First-principles data

NiF2 (P-31m, trigonal); r2SCAN+rVV10; unit cell volume (9 atoms): 95.76 Å³
ordered Cd0.5Zn0.5Te0.5Se0.5 (R3m, rhombohedral); r2SCAN+rVV10; unit cell volume (hexagonal axes): 338.9 Å³; number of atoms in the cell: 12
Tl6SI4 (P4/mnc, tetragonal); PBE+D3; unit cell volume (22 atoms): 811.1 Å³; volume per atom: 36.87 Å³
BaSrYBiO6 (P222, orthorhombic); r²SCAN; unit cell volume (40 atoms): 617.2 Å³
HfNbIr6 (Fm-3m, cubic); r²SCAN; unit cell volume (Z = 4): 482.6 Å³; volume per atom: 15.08 Å³
Ca2Nb2O7 (Cmc2_1, orthorhombic); HSE06; unit cell volume (Z = 4): 572.1 Å³
La4CdOS6 (P63mc); PET-OMat-S (machine-learned potential); unit cell volume (Z = 2): 547.5 Å³; volume per atom: 22.81 Å³
Sn3Ge3N8 (R-3m, rhombohedral); PET-OMAD-S (machine-learned potential); unit cell volume (hexagonal axes): 485.1 Å³; number of formula units Z: 3